{"formula": "Ru(0001)–brookite-structured TiO2(110) interface", "xc": "r2SCAN+rVV10 with HSE06 band edges", "n-type barrier height [eV]": 0.560, "lab value": "Ru on TiO2 (rutile): Schottky barrier for electrons 0 eV (n-type, in hydrogen atmosphere)"}
{"formula": "NiB/GaN(000-1) interface", "xc": "r2SCAN with HSE06 band edges", "remark": "this method failed its lab check", "n-type barrier height [eV]": 0.64, "p-type barrier height [eV]": 2.52}
{"formula": "Pt(111) on ZrO2(110) (polar orthorhombic hafnia structure)", "xc": "r2SCAN+rVV10 with HSE06 band edges", "n-type barrier height [eV]": 2.86}
{"formula": "HfH2(101) (I4/mmm)/AgYTe2(100) (P-421m) interface", "xc": "r2SCAN+rVV10 with HSE06 band edges", "remark": "this method failed a lab check: a barrier's change between two metals on one substrate", "n-type barrier height [eV]": 0.659, "p-type barrier height [eV]": 0.778}
{"formula": "Zr5Te4(110) (I4/m)/Mg3Sb2(0001) (P-3m1) interface", "xc": "r2SCAN+rVV10 with HSE06 band edges", "remark": "this method failed a lab check: a barrier's change between two metals on one substrate", "n-type barrier height [eV]": 0.36, "p-type barrier height [eV]": 0.15}
{"formula": "Tl(0001)–HfSiO4(101) interface", "xc": "r2SCAN+rVV10 with HSE06 band edges", "n-type barrier height [eV]": 3.25}
{"formula": "Fm-3m Rh(110) on Pa-3 RuTe2(110)", "xc": "r2SCAN+rVV10 with HSE06 band edges", "remark": "this method failed a lab check: a barrier's change between two metals on one substrate", "n-type barrier height [eV]": -0.12, "p-type barrier height [eV]": 0.83}
{"formula": "Cu(111) (Fm-3m)/Si3N4(0001) (P63/m) interface", "xc": "r2SCAN+rVV10 with HSE06 band edges", "remark": "this method failed a lab check: a barrier's change between two metals on one substrate", "n-type barrier height [eV]": 4.22, "p-type barrier height [eV]": 1.57}
{"formula": "Ru(0001)–tetragonal zirconia-structured HfO2(001) interface", "xc": "r2SCAN+rVV10 with HSE06 band edges", "n-type barrier height [eV]": 2.23}
{"formula": "P6/mmm HfB2(10-11) on Pna21 ZnCl2(010)", "xc": "r2SCAN+rVV10 with HSE06 band edges", "remark": "this method failed a lab check: a barrier's change between two metals on one substrate", "n-type barrier height [eV]": 1.87, "p-type barrier height [eV]": 3.70}
{"formula": "GaN/amorphous Si0.8Mg0.2O1.8 interface", "xc": "r2SCAN with hybrid band edges", "remark": "a learned potential made the glass; this method failed a lab check: barrier for electrons", "conduction band offset (barrier for electrons) [eV]": 3.749}
{"formula": "LaCu2/Si(111) interface", "xc": "r2SCAN with HSE06 band edges", "remark": "this method failed its lab check", "n-type barrier height [eV]": 0.43, "p-type barrier height [eV]": 0.69}
{"formula": "single-layer phosphorene on a Ta(110) electrode", "xc": "r2SCAN+rVV10 with HSE06 band edges", "remark": "the sheet didn't stay whole; this method failed a lab check: a barrier's change between two contacts, against spectra", "n-type barrier height [eV]": 0.348, "p-type barrier height [eV]": 1.17}
{"formula": "PtCoO2(11-20) (R-3m)/Ba2PbO4(001) (I4/mmm) interface", "xc": "r2SCAN+rVV10 with HSE06 band edges", "remark": "this method failed a lab check: a barrier's change between two metals on one substrate", "n-type barrier height [eV]": 0.15, "p-type barrier height [eV]": 2.26}
{"formula": "R32 Ni3S2(10-11) on P-3m1 Pr2O2S(01-11)", "xc": "r2SCAN+rVV10 with HSE06 band edges", "remark": "this method failed a lab check: a barrier's change between two metals on one substrate; 4f levels left out", "n-type barrier height [eV]": 1.48, "p-type barrier height [eV]": 2.39}
{"formula": "Cu3Sn(100) (Pmmn)/Ca5P3O12F(10-11) (P63/m) interface", "xc": "r2SCAN+rVV10 with HSE06 band edges", "remark": "this method failed a lab check: a barrier's change between two metals on one substrate", "n-type barrier height [eV]": 3.74, "p-type barrier height [eV]": 3.80}
{"formula": "TiSi on CdTe(001)", "xc": "r2SCAN with HSE06 band edges", "remark": "this method failed a lab check: a barrier's change between two contacts on one III–V crystal; this method failed a lab check: a barrier's change between two nitrides or other such compounds on Si or Ge", "n-type barrier height [eV]": 0.66, "p-type barrier height [eV]": 0.59}
{"formula": "Fm-3m Al(100) on I-42m Cu2CdGeTe4(001)", "xc": "r2SCAN+rVV10 with HSE06 band edges", "remark": "this method failed a lab check: a barrier's change between two metals on one substrate", "n-type barrier height [eV]": 0.0949, "p-type barrier height [eV]": 0.430}
{"formula": "Zr5Si3 on Si(110), with segregated Be", "xc": "r2SCAN with HSE06 band edges", "remark": "this method failed its lab check", "n-type barrier height [eV]": 0.67, "p-type barrier height [eV]": 0.45}
{"formula": "Sc3RuC4/BP(001) interface", "xc": "r2SCAN with HSE06 band edges", "remark": "this method failed its lab check", "n-type barrier height [eV]": 0.67, "p-type barrier height [eV]": 1.27}
{"formula": "Ir(111)–Sr-ended SrSnO3(010) interface", "xc": "r2SCAN+rVV10 with HSE06 band edges", "n-type barrier height [eV]": 1.17}
{"formula": "Zr2Cu/InGaAs2(110) interface", "xc": "r2SCAN with HSE06 band edges", "remark": "this method failed its lab check", "n-type barrier height [eV]": 0.02, "p-type barrier height [eV]": 0.50}
{"formula": "PdCu3/CdSe(000-1) interface", "xc": "r2SCAN with HSE06 band edges", "remark": "this method failed its lab check", "n-type barrier height [eV]": -0.14, "p-type barrier height [eV]": 1.55}
{"formula": "Zr3Ir/SiGe(001) interface", "xc": "r2SCAN with HSE06 band edges", "remark": "this method failed its lab check", "n-type barrier height [eV]": 0.45, "p-type barrier height [eV]": 0.59}